First-principles data

We ran dielectric-dependent PBE0 on the GaN/amorphous Ga₀.₈Zr₀.₂O₁.₆ interface (remark: a learned potential made the glass) and found that its theoretical band-gap energy of the gate insulator is 5.125 eV. When the 4H-SiC/amorphous Zr₀.₉Ta₀.₁O₂.₀₅ interface is calculated with dielectric-dependent PBE0 (remark: a learned potential made the glass), the theoretical band-gap energy of the gate insulator is 5.445 eV. We ran dielectric-dependent PBE0 on the ML WSe₂/amorphous Ge₀.₉Ga₀.₁O₁.₉₅ interface (remark: a learned potential made the glass; this method failed its lab check) and found that its theoretical band-gap energy of the gate insulator is 6.626 eV.